Simulation summary

Crystal & Symmetry & Case & Method & Result \\
\hline
PrBi₂O₄I & P4/mmm, tetragonal & at 600 kelvin & r2SCAN meta-GGA & median group velocity vg of the heat carriers in the direction of maximum thermal conductivity 1.6 km/s; median lifetime of heat-carrying phonons along the direction of highest thermal conductivity 3.7 ps \\
GeP₂Se₆ & R3, rhombohedral & at 600 kelvin & r2SCAN+rVV10 & median group velocity vg of the heat carriers in the direction of maximum thermal conductivity 1.8 km/s; median lifetime of heat-carrying phonons along the direction of highest thermal conductivity 9.0 ps \\
AlSiTe & R3̄m, rhombohedral & at 600 kelvin & r2SCAN+rVV10 & median group velocity of heat-carrying phonons along the direction of lowest thermal conductivity 0.88 km/s; median lifetime of heat-carrying phonons along the direction of lowest thermal conductivity 40 ps \\
Li₂ZnGeO₄ & Pmn2₁, orthorhombic & at 300 kelvin & r2SCAN meta-GGA & median group velocity vg of the heat carriers in the direction of maximum thermal conductivity 2.5 km/s; median lifetime of heat-carrying phonons along the direction of highest thermal conductivity 17 ps \\
hollandite BaRu₆O₁₂ & P4/n, tetragonal & at 300 kelvin & r2SCAN meta-GGA & median group velocity of heat-carrying phonons along the direction of lowest thermal conductivity 1.9 km/s; median lifetime of heat-carrying phonons along the direction of lowest thermal conductivity 22 ps \\
SrEr₂O₄ & Pnma, orthorhombic & at 600 kelvin & r2SCAN meta-GGA & median group velocity of heat-carrying phonons along the direction of lowest thermal conductivity 2.0 km/s; median lifetime of heat-carrying phonons along the direction of lowest thermal conductivity 7.9 ps \\
RbGa3(SeO3)2F6 & P63mc & at 300 K & r2SCAN meta-GGA & median group velocity of heat-carrying phonons along the direction of lowest thermal conductivity 1.8 km/s; median lifetime of heat-carrying phonons along the direction of lowest thermal conductivity 16 ps \\
Ba₂MgGa₂As₄ & C2/m, monoclinic & at 300 kelvin & r2SCAN+rVV10 & median group velocity of heat-carrying phonons along the direction of lowest thermal conductivity 1.4 km/s; median lifetime of heat-carrying phonons along the direction of lowest thermal conductivity 7.4 ps \\
VS₃ & P2₁/m, monoclinic & at 300 kelvin & r2SCAN+rVV10 & median group velocity of heat-carrying phonons along the direction of lowest thermal conductivity 1.7 km/s; median lifetime of heat-carrying phonons along the direction of lowest thermal conductivity 35 ps \\
BaNi₂(AsO₄)₂ & R3̄, rhombohedral & at 300 kelvin & r2SCAN+U & median group velocity of heat-carrying phonons along the direction of lowest thermal conductivity 1.6 km/s; median lifetime of heat-carrying phonons along the direction of lowest thermal conductivity 11 ps \\
BPS₄ & I222, orthorhombic & at 300 kelvin & r2SCAN+rVV10 & median group velocity of heat-carrying phonons along the direction of lowest thermal conductivity 1.4 km/s; median lifetime of heat-carrying phonons along the direction of lowest thermal conductivity 6.0 ps \\
KInTe₂ & I4/mcm, tetragonal & at 300 kelvin & r2SCAN+rVV10 & median group velocity vg of the heat carriers in the direction of maximum thermal conductivity 1.3 km/s; median lifetime of heat-carrying phonons along the direction of highest thermal conductivity 11 ps \\
BaCaMg₂Si₂ & P3̄m1, trigonal & at 300 kelvin & r2SCAN meta-GGA & median group velocity of heat-carrying phonons along the direction of lowest thermal conductivity 2.3 km/s; median lifetime of heat-carrying phonons along the direction of lowest thermal conductivity 14 ps \\
KErO2 & R-3m & at 300 K & r2SCAN meta-GGA & median group velocity of heat-carrying phonons along the direction of lowest thermal conductivity 2.2 km/s; median lifetime of heat-carrying phonons along the direction of lowest thermal conductivity 16 ps \\
RbDy(SO₄)₂ & Pnna, orthorhombic & at 300 kelvin & r2SCAN meta-GGA & median group velocity vg of the heat carriers in the direction of maximum thermal conductivity 1.8 km/s; median lifetime of heat-carrying phonons along the direction of highest thermal conductivity 7.6 ps \\
RaFe₂Se₄ & I4/m, tetragonal & at 600 kelvin & r2SCAN+rVV10 & median group velocity vg of the heat carriers in the direction of maximum thermal conductivity 1.4 km/s; median lifetime of heat-carrying phonons along the direction of highest thermal conductivity 1.2 ps \\
PuBr3-type DyCl₃ & - & at 300 kelvin & r2SCAN+rVV10 & median group velocity of heat-carrying phonons along the direction of lowest thermal conductivity 1.3 km/s; median lifetime of heat-carrying phonons along the direction of lowest thermal conductivity 27 ps \\
Sr₃BiN & P6₃/mmc, hexagonal & at 600 kelvin & r2SCAN+rVV10 & median group velocity vg of the heat carriers in the direction of maximum thermal conductivity 2.4 km/s; median lifetime of heat-carrying phonons along the direction of highest thermal conductivity 2.1 ps \\
BeB₂C₂ & Pmmn, orthorhombic & at 600 kelvin & r2SCAN meta-GGA & median group velocity of heat-carrying phonons along the direction of lowest thermal conductivity 5.1 km/s; median lifetime of heat-carrying phonons along the direction of lowest thermal conductivity 6.8 ps \\
Y₂Ti₂O₅Se₂ & I4/mmm, tetragonal & at 600 kelvin & r2SCAN meta-GGA & median group velocity of heat-carrying phonons along the direction of lowest thermal conductivity 2.6 km/s; median lifetime of heat-carrying phonons along the direction of lowest thermal conductivity 12 ps \\
Cu₃Nb₂O₈ & P1̄, triclinic & at 300 kelvin & r2SCAN meta-GGA & median group velocity vg of the heat carriers in the direction of maximum thermal conductivity 2.2 km/s; median lifetime of heat-carrying phonons along the direction of highest thermal conductivity 12 ps \\
MgGa₂Se₂S₂ & R3̄m, rhombohedral & at 300 kelvin & r2SCAN+rVV10 & median group velocity of heat-carrying phonons along the direction of lowest thermal conductivity 1.7 km/s; median lifetime of heat-carrying phonons along the direction of lowest thermal conductivity 100 ps \\
GaSiS₃ & P3̄1m, trigonal & at 300 kelvin & r2SCAN+rVV10 & median group velocity vg of the heat carriers in the direction of maximum thermal conductivity 3.1 km/s; median lifetime of heat-carrying phonons along the direction of highest thermal conductivity 8.6 ps \\
MgRuO4 & P2/c & at 600 K & r2SCAN meta-GGA & median group velocity of heat-carrying phonons along the direction of lowest thermal conductivity 2.3 km/s; median lifetime of heat-carrying phonons along the direction of lowest thermal conductivity 2.9 ps \\
BaTi₄O₉ & Pmmn, orthorhombic & at 300 kelvin & r2SCAN meta-GGA & median group velocity vg of the heat carriers in the direction of maximum thermal conductivity 2.1 km/s; median lifetime of heat-carrying phonons along the direction of highest thermal conductivity 0.73 ps \\
CsHoZnTe₃ & Cmcm, orthorhombic & at 300 kelvin & r2SCAN+rVV10 & median group velocity of heat-carrying phonons along the direction of lowest thermal conductivity 0.71 km/s; median lifetime of heat-carrying phonons along the direction of lowest thermal conductivity 15 ps \\
CdAs₂ & I4₁22, tetragonal & at 600 kelvin & r2SCAN+rVV10 & median group velocity of heat-carrying phonons along the direction of lowest thermal conductivity 1.5 km/s; median lifetime of heat-carrying phonons along the direction of lowest thermal conductivity 18 ps \\
Ge₄Se₃S & P1̄, triclinic & at 300 kelvin & r2SCAN+rVV10 & median group velocity of heat-carrying phonons along the direction of lowest thermal conductivity 1.3 km/s; median lifetime of heat-carrying phonons along the direction of lowest thermal conductivity 32 ps \\
Rb₃AuGe₄ & Pmmn, orthorhombic & at 300 kelvin & r2SCAN meta-GGA & median group velocity of heat-carrying phonons along the direction of lowest thermal conductivity 0.95 km/s; median lifetime of heat-carrying phonons along the direction of lowest thermal conductivity 14 ps \\
ThTe₂I₂ & C2/m, monoclinic & at 600 kelvin & r2SCAN+rVV10 & median group velocity of heat-carrying phonons along the direction of lowest thermal conductivity 0.78 km/s; median lifetime of heat-carrying phonons along the direction of lowest thermal conductivity 13 ps \\
ZrS & P4/nmm & at 600 K & r2SCAN meta-GGA & median group velocity vg of the heat carriers in the direction of maximum thermal conductivity 2.4 km/s; median lifetime of heat-carrying phonons along the direction of highest thermal conductivity 1.3 ps \\
LaZnSbO & P4/nmm & at 300 K & r2SCAN meta-GGA & median group velocity of heat-carrying phonons along the direction of lowest thermal conductivity 1.3 km/s; median lifetime of heat-carrying phonons along the direction of lowest thermal conductivity 19 ps \\